Simulation summary

BaSc₂Ti₃Ru₄ in P4/nmm, No. 129; r2SCAN meta-GGA; density: 5.86 g/cm³; cohesive energy: 5.53 eV/atom; states at Fermi level: 0.38 per eV per atom
KSbS3 in Pc; r²SCAN+rVV10; density: 2.99 g/cm³; energy above competing phases: 121 meV/atom; cohesive energy: 3.16 eV/atom
Cs2ICl in P4/mmm; DFT-LDA (remark: doubtful: the cell and its end members may not have kept one structure); energy of mixing from CsCl and CsI in the Pm-3m structure: 53.81 meV/atom
TaSiC₂ in P3m1, No. 156; r²SCAN+rVV10; width of the hyperbolic range of photon energy: 0.25 eV; chroma C*: 11; lightness L*: 69; redness a*: 3; yellowness b*: 11; share of sunlight that a flat surface absorbs: 53 %